Simulation summary

[HSE06] 2H-tungsten(IV) sulfide (P6₃/mmc), Ga_W center (remark: further charges may be stable): Franck-Condon shift d_FC for capture of an electron by a center of charge 0 = 0.06 eV, free-to-bound emission peak (radiative electron capture, initial q = 0) = 1.03 eV, luminescence band width at 300 K for capture of an electron by the defect with charge 0 = 0.13 eV
[r2SCAN with HSE06 band edges] alpha-trisilicon tetranitride, Hᵢ center: d_FC (hole capture, initial charge state -1) = 1.96 eV, PL peak position for radiative hole capture by the -1 charge state = 1.16 eV, emission FWHM at 300 K for hole capture in charge state -1 = 0.84 eV